{"compound": "Mn-Fe-Al compound Mn2Fe3Al4", "space_group": "P-3m1", "method": "r²SCAN", "total magnetic moment [μB per formula unit]": 13.45}
{"compound": "copper manganese oxide CuMnO2", "space_group": "C2/m", "method": "vdW-DF3-opt2", "remark": "in its own antiferromagnetic order", "magnetic moment [μB/formula unit]": 0.00}
{"compound": "barium manganese oxide BaMnO2", "space_group": "I-42d", "method": "r²SCAN", "net moment [μB/formula unit]": 0.00}
{"compound": "Fe-Rh-Pd-Zn compound FeRhPdZn", "space_group": "F-43m", "method": "LDA", "magnetic moment per formula unit [μB]": 3.92}
{"compound": "Yb-Mg-Al compound Yb4Mg3Al", "space_group": "Im-3m", "method": "r²SCAN", "total spin moment [μB per formula unit]": 0.6}
{"compound": "CuSe3Br", "space_group": "Pmna", "method": "HSEsol", "magnetic moment [μB per formula unit]": 0.00}
{"compound": "FeTeSe", "space_group": "Pmn21", "method": "r²SCAN", "total spin moment [μB per formula unit]": 0.00}
{"compound": "beryllium zinc arsenide Be2ZnAs2", "space_group": "P-4m2", "method": "r²SCAN", "total magnetic moment per formula unit [μ_B]": 0.00}
{"compound": "europium zinc silicide EuZnSi", "space_group": "P63/mmc", "method": "r²SCAN", "magnetic moment [μB per formula unit]": 7.03}
{"compound": "strontium silver gallium selenide SrAg3GaSe4", "space_group": "P1", "method": "r²SCAN", "net magnetic moment [μB per formula unit]": 0.00}
{"compound": "rhombohedral Ge4Sb2Te7", "method": "r²SCAN+D4", "magnetic moment [μB per formula unit]": 0.00}
{"compound": "Mn2(TeO3)3", "space_group": "P212121", "method": "r²SCAN", "total magnetic moment per formula unit [μ_B]": 8.00}
{"compound": "BaN2", "space_group": "I4/mmm", "method": "r²SCAN", "total magnetic moment per formula unit [μ_B]": 0.00}
{"compound": "Ca3La8N9H2", "space_group": "R3m", "method": "r²SCAN+rVV10", "magnetic moment per formula unit [μB]": 0.51}
{"compound": "ErNiO3", "space_group": "Pnma", "method": "r²SCAN", "remark": "4f moments left out", "total magnetic moment per formula unit [μ_B]": 1.0}
{"compound": "iron germanide FeGe2", "space_group": "P4/mmm", "method": "r²SCAN", "total spin moment [μB per formula unit]": 1.84}
{"compound": "GeTeSe", "space_group": "I212121", "method": "r²SCAN+rVV10", "total spin moment per formula unit [μB]": 0.00}
{"compound": "γ-Ti3O5", "space_group": "C2/c", "method": "r²SCAN", "magnetic moment per formula unit [μB]": 2.0}
{"compound": "Mn-Ni-Ga compound MnNi3Ga2", "space_group": "P-3m1", "method": "r²SCAN+SOC", "remark": "other calculations of this phase find no net moment", "magnetic moment [μB per formula unit]": 4.56}
{"compound": "LiAuMoCl6", "space_group": "R3", "method": "LDA", "remark": "another spin order may be lower", "magnetic moment [μB/formula unit]": 2.00}
{"compound": "lithium copper nitride Li2CuN", "space_group": "P-3m1", "method": "r²SCAN+rVV10", "total magnetic moment per formula unit [μB]": 0.00}
{"compound": "silver barium tin selenide Ag2BaSnSe4", "space_group": "I222", "method": "r²SCAN", "total spin moment [μB per formula unit]": 0.00}
{"compound": "magnesium copper arsenide MgCuAs", "space_group": "P4/nmm", "method": "r²SCAN", "total magnetic moment [μB per formula unit]": 0.00}
{"compound": "NiPb2Ge2O7", "space_group": "P21212", "method": "PBE+U", "remark": "another spin order may be lower", "total magnetic moment [μB/formula unit]": 2.00}
{"compound": "Fe-Ru-Ir compound Fe2RuIr", "space_group": "Fm-3m", "method": "r²SCAN", "total magnetic moment per formula unit [μ_B]": 0.00}
{"compound": "cobalt nickel palladium silicide Co4NiPd3Si4", "space_group": "I-42m", "method": "HSE12", "remark": "another spin order may be lower", "net moment per formula unit [μB]": 5.84}
{"compound": "NiSeO4", "space_group": "Cmcm", "method": "r²SCAN+rVV10", "total magnetic moment per formula unit [μB]": 0.00}
{"compound": "Ag3Gd3SiGe2", "space_group": "P-6", "method": "r²SCAN", "remark": "another spin order may be lower", "magnetic moment per formula unit [μB]": 21.18}
{"compound": "Sm-Rh-Cu compound Sm4RhCu3", "space_group": "Pmm2", "method": "r²SCAN", "remark": "4f moments left out", "total magnetic moment per formula unit [μB]": 0.00}
{"compound": "Mn3Y2Se3Br6", "space_group": "R3c", "method": "r²SCAN", "remark": "the magnetic order is undecided", "net magnetic moment [μB/formula unit]": 0.00}
{"compound": "KMoOsO6", "space_group": "P312", "method": "SCAN", "remark": "another spin order may be lower", "magnetic moment per formula unit [μB]": 3.00}
{"compound": "cesium potassium cobalt chloride Cs3KCo2Cl8", "space_group": "P-3m1", "method": "r²SCAN+U+rVV10", "total magnetic moment per formula unit [μ_B]": 0.00}